Calculated properties

- MgRuP2 (R3m): PET-OMat-S (machine-learned potential) unit cell volume (hexagonal axes, 12 atoms) 249.0 Å³, volume per atom 20.75 Å³
- hexagonal hafnium molybdenum nitride HfMoN2 (P-6m2): SCAN unit cell volume (Z = 1) 43.29 Å³
- rhombohedral intermetallic LaIrCuZn (R3m): PBEsol+U unit cell volume (hexagonal axes) 231.5 Å³, number of formula units Z 3, volume per atom 19.29 Å³
- CoNi2Ru (Cmmm): MACE-MPA-0 (machine-learned potential) unit cell volume 94.90 Å³, number of formula units Z 2
- Ba2TiPbO6 (Amm2): SevenNet-l3i5 (machine-learned potential) unit cell volume (20 atoms) 305.3 Å³
- orthorhombic Ca1 Cr2 O10 P2 (Fddd): PBE+U unit cell volume (120 atoms) 1343 Å³
- K4PdP2S8 (P-1): r2SCAN+rVV10 unit cell volume (15 atoms) 379.9 Å³
- tetragonal Br3 C1 Ca1 Gd2 (I4122): r2SCAN+rVV10 unit cell volume 1378 Å³, number of formula units Z 8
- trigonal Ba1 Ga1 Ge1 H1 (P3m1): r2SCAN+rVV10 unit cell volume (12 atoms) 251.8 Å³, volume per atom 20.98 Å³
- rock-salt RbF (Fm-3m): DFT (PBE) unit cell volume 188.8 Å³, number of formula units Z 4
- hexagonal terbium iron cobalt phosphide Tb2Fe3Co9P7 (P-6): DFT (PBE) unit cell volume (21 atoms) 251.8 Å³
- triclinic Ba16 O40 Os1 Ti1 W6 (P1): DFT (r2SCAN) unit cell volume 983.0 Å³, number of formula units Z 1
- CsCeMnTe3 (Cmcm): r2SCAN+rVV10 unit cell volume 918.0 Å³, number of atoms in the cell 24, volume per atom 38.25 Å³
- trigonal Ge5 Si3 (P3m1): SevenNet-l3i5 (machine-learned potential) unit cell volume 179.8 Å³, number of formula units Z 1, volume per atom 22.47 Å³
- tetragonal magnesium zirconium oxide MgZrO3 (P4mm): SevenNet-0 (machine-learned potential) unit cell volume 73.51 Å³, number of formula units Z 1, volume per atom 14.70 Å³
- monoclinic tantalum niobium vanadium oxide TaNbV2O10 (Pm): PW91 unit cell volume 186.9 Å³, number of atoms in the cell 14, volume per atom 13.35 Å³